First-principles data

Calculations on Lu$_2$MnCo$_3$ in R-3m with DFT (r2SCAN) yield an atomic volume of 15.4 Å^3/atom.

Calculations on LiPF6 in R-3 with DFT (r2SCAN) yield a density of 2.95 g/cm³, a decomposition energy ΔE$_d$ (compound minus competing phases) of -73 meV atom⁻¹ and an E$_{coh}$ of 4.24 eV per atom. As measured, LiPF6 (R-3) has a density of 2.84 g/cm³.

With r2SCAN+rVV10, we obtain for RbBrF$_2$ in R-3m a modulus of rigidity (G) of 11 GPa and an elastic modulus of 29 GPa.

With DFT (r2SCAN), we obtain for NaMgNbO4 in Imma a density of 3.91 g/cm³, a decomposition energy ΔE$_d$ (compound minus competing phases) of 101 meV atom⁻¹ and an E$_{coh}$ of 5.65 eV per atom.

Calculations on zinc-blende GaSb in F-43m (-1.6% uniaxial strain along [001]) with PET-OMat-S (machine-learned potential) yield a lowest zone-center optical phonon frequency (negative if imaginary) of 211.8 cm⁻¹.

With r2SCAN+rVV10, we obtain for Ba4BiBr5 in P2/m a calculated bandgap of 1.70 eV.

Calculations on PrK3S3 in No. 161 (gap: HSE06, wavelength: 589, thickness: 500) with PBE with independent particles and HSE06's gap yield an ion-clamped dielectric constant within the independent-particle approximation (IPA) of 4.43.

Calculations on Rh5Cd2In37 in P422 (wavelength: 633, thickness: 10) with DFT (r2SCAN) yield a minimum principal-axis plasma energy ħω_p,min of 1.94 eV, a ratio of the two largest principal plasma energies (smaller/larger) of 1, an optical reflectance for 633 nm light of 72 %, a Q$_{LSP}$ (−ε′/ε″) at 633 nm of 0.73, a L* of 87 and an a* value of 1.

With DFT (LDA), we obtain for the cotunnite-type ThS$_2$ (001) surface (film thickness 12.8 Å) (remark: doubtful: it includes the strain energy of another functional's geometry) a surface energy per unit area of 0.84 J/m2.

With DFT (LDA), we obtain for K$_2$PuCl$_6$ in C2/m a 1/α at 30.4 nm (TDDFT) of 60.8 nm, a 1/α at 58.4 nm (TDDFT) of 11.2 nm, a reflectance at a wavelength of 30.4 nm from time-dependent density functional theory of 0.50 %, a reflectance at a wavelength of 58.4 nm from time-dependent density functional theory of 5.3 % and a ratio of the absorption depth at 30.4 nm to that at 58.4 nm of 5.4.

Calculations on K$_3$Cd$_2$IrO$_6$ in C2/m with DFT (r2SCAN) yield a density of 6.05 g/cm³, a decomposition energy ΔE$_d$ (compound minus competing phases) of 16 meV atom⁻¹, an E$_{coh}$ of 3.73 eV per atom and a Fermi-level density of states of 0.11 per eV per atom.

With GW (G₀W₀@PBE), we obtain for MgCdZnS3 in P3m1 a calculated lowest direct bandgap of 2.835 eV.

With hybrid DFT (HSE06), we obtain for ThCuPO in P4/nmm an atomic volume of 15.7 Å^3/atom.

Calculations on monoclinic ferroelectric Sn$_2$P$_2$S$_6$ with r2SCAN+rVV10 yield a density of 3.50 g/cm³, a decomposition energy ΔE$_d$ (compound minus competing phases) of -26 meV atom⁻¹ and an E$_{coh}$ of 3.68 eV per atom. Experiment gives it a density of 3.54 g/cm³ (298 K).

Calculations on HfNbN$_2$ in P-6m2 (at the lattice parameters of HfWN$_2$) with DFT-PBEsol (remark: doubtful) yield a resistivity ρ at 300 K of 24.9 micro-ohm cm.

With DFT (r2SCAN), we obtain for RhF$_3$ in R-3c a density of 5.67 g/cm³, a decomposition energy ΔE$_d$ (compound minus competing phases) of -268 meV atom⁻¹ and an E$_{coh}$ of 3.83 eV per atom.